First-principles data

KNaBe2F6 (P1, triclinic) by r2SCAN+rVV10 => density 2.39 g/cc, cohesive energy of the solid 4.87 eV per atom
HfSnSe4, ultrathin sheet by PBEsol => unit-cell edge length a 3.729 Å, b-axis length 6.614 Å, avg. NN distance rNN 2.674 Å, vertical height h between the lowest and highest atoms 3.171 Å, Hf–neighbour distance averaged over the 6 closest atoms 2.673 Å
defect chalcopyrite CdGa2Se4 (I-4) by PBE0 => theoretical bandgap energy 3.08 eV; vs experimental value: band gap 2.43 eV (single crystal, photoelectric measurements)
rhombohedral perovskite cesium germanium chloride by r2SCAN+rVV10 => density 3.37 g/cc, decomposition energy ΔEd (compound minus competing phases) -29 meV/atom, cohesive energy of the solid 3.35 eV per atom; vs experimental value: CsGeCl3 (hexagonal): density 3.15 g/cm³ (298 K)
LiCuHfSe3 (Cmc21, orthorhombic), gap: HSE06, wavelength: 589, thickness: 500 by PBE with independent particles and HSE06's gap => high-frequency dielectric constant ε∞ in the independent-particle approximation 9.00
MgZnO2 (P4/mmm, tetragonal), under biaxial strain of -1.2% in the (001) plane by PBEsol on HSE06 bands+SOC => directionally averaged electron mobility at 300 K 311.6 cm2/V·s, electron mobility (strain-plane average, 300 K) 319.8 cm2/V·s, mobility of electrons along the normal to the strained plane at T = 300 K 295.1 cm2/V·s
LuFe2Si2 (I4/mmm, tetragonal) by PBE => theoretical bandgap energy 0.00 eV
Ba2SrTi3O9 (Pm, monoclinic) by r2SCAN (remark: doubtful) => harmonic average of the effective mass of holes over crystal directions 1.383 m0
Mg2RhH2 (I4/mmm) by r2SCAN => density 4.44 g/cc, cohesive energy of the solid 3.07 eV per atom, DOS at EF 0.23 per eV per atom
LiRuAl2 (Fm-3m, cubic) by r2SCAN => ΔEf -0.51 eV per atom
potassium tritelluride (Pnma, orthorhombic) by r2SCAN => clamped-ion permittivity ε∞ computed with the r2SCAN functional 7.94
KAlCr2O8 (P-3m1, trigonal) by r2SCAN => theoretical bandgap energy 2.58 eV
Na2FeF6 (P42/mnm, tetragonal) by r2SCAN+U (remark: the magnetic order is undecided) => total magnetic moment per atom 0.44 μ_B/atom
TaMnBe (Cmcm, orthorhombic) by r2SCAN => total magnetic moment per atom 0.00 μ_B/atom
MgNiP2 (P21/c, monoclinic) by r2SCAN => total magnetic moment per atom 0.00 μ_B/atom
Co9O10 (C2, monoclinic) by r2SCAN+U => maximum local magnetic moment 2.71 Bohr magnetons, magnetic polarization J 0.05 T, magnetic energy difference ΔE = E_other − EFM (lowest-energy other order) -108 meV per magnetic atom
titanium disulfide, ultrathin sheet, bilayer, one layer rotated by 180°, S directly above Ti by PBE+D3(BJ) => density of states N(E) averaged over approximately EF ± 0.2 eV 0.147 states/eV per atom, interlayer binding energy of the bilayer 0.451 J/m^2
anti-Ruddlesden–Popper Ba4As2O by r2SCAN+rVV10 => hole effective mass in the heaviest direction 1.97 m0, splitting between the top two valence bands at the VBM 0.00 eV, minimum CB to CB+1 separation ΔE_min around the CBM 0.51 eV, minimum VB1–VB2 splitting over states near the VBM 0.00 eV, magnitude of the exchange splitting of the conduction band edge 0.00 eV, splitting between the spin-up and spin-down valence band maxima 0.00 eV
tin monoxide, ultrathin sheet, uniaxially strained by +3% along a shortest lattice vector, transverse dimensions unchanged by LDA => E_vac − E_VBM 5.60 eV
SrLaAsTe (P4/nmm) by r2SCAN+rVV10 => total magnetic moment per atom 0.00 μ_B/atom
Pa2O3N (P-4m2, tetragonal) by PBE => density 10.81 g/cc, decomposition energy ΔEd (compound minus competing phases) -100 meV/atom, cohesive energy of the solid 7.92 eV per atom, DOS at EF 0.69 per eV per atom
BaCa (Pm-3m, cubic) by r2SCAN => V/N 54.7 Å^3/atom
TiCrH4 (C2/m, monoclinic) by r2SCAN => maximum local magnetic moment 2.60 Bohr magnetons, magnetic polarization J 0.00 T, absolute DOS spin polarization at EF 0.0 %, magnetic energy difference ΔE = E_other − EFM (lowest-energy other order) -341.8 meV per magnetic atom
MnTiI5 (P2/c, monoclinic) by r2SCAN+U+rVV10 => maximum local magnetic moment 4.51 Bohr magnetons, magnetic polarization J 0.00 T, magnetic energy difference ΔE = E_other − EFM (lowest-energy other order) -1 meV per magnetic atom
Mn2SiP3 (Imm2, orthorhombic) by r2SCAN => ΔEf -0.34 eV per atom
CdZnGe2O6 (R-3, rhombohedral) by HSE06 => ΔEf -1.56 eV per atom
Ca2Zr2S5 (P-3m1, trigonal) by r2SCAN => density 3.57 g/cc, decomposition energy ΔEd (compound minus competing phases) 136 meV/atom, cohesive energy of the solid 5.36 eV per atom, DOS at EF 0.51 per eV per atom
SrAs2O6 (P-31m) by r2SCAN => low-frequency dielectric constant 9.7
Na2(HSO4)2·H2O (P1, triclinic) by HSE06 => theoretical Eg^dir 7.39 eV
Ho2O2BrCl (Pmma, orthorhombic) by PBE => density 6.01 g/cc, decomposition energy ΔEd (compound minus competing phases) 27 meV/atom
RbCu2Br3 (Cmcm, orthorhombic) by r2SCAN+rVV10 => V/N 27.1 Å^3/atom
Ba2P7I (P21/m) by r2SCAN+rVV10 => density 3.87 g/cc, decomposition energy ΔEd (compound minus competing phases) -34 meV/atom, cohesive energy of the solid 3.95 eV per atom